Q: What does optB88-vdW give for B1 cerium monosulfide?
A: The elastic constant C33 is 226 GPa, the elastic constant C44 is 29.1 GPa and the elastic constant C66 is 29.1 GPa.

Q: What does r2SCAN with HSE06 band edges give for Li on the Zn site in Zn2CdS3 (Cc, no. 9) (4a site, fractional coordinates 0.0, 0.25, 0.5, growth limit where the defect forms most readily) (remark: further charges may be stable)?
A: The formation energy with Fermi level in mid gap is 0.09 eV.

Q: What does r2SCAN+rVV10 give for CdSmRaPSe2 (Cmcm, no. 63)?
A: The shear modulus is 30 GPa and the Young's modulus is 75 GPa.

Task: estimate the DFT-HSE06 result for C19H13Br2N3O2 (C2/c, no. 15).
Answer: calculated least direct gap 3.50 eV and calculated band gap with spin-orbit coupling 3.49 eV